1. Na3Mg4Au3Sb2O12 [C2/m, #12]: DFT (r2SCAN) unit cell volume 574.1 Å³, number of atoms in the cell 48
2. CaMgF4 [P4/mmm]: PET-OMAD-S (machine-learned potential) unit-cell volume (Z = 1) 69.78 Å³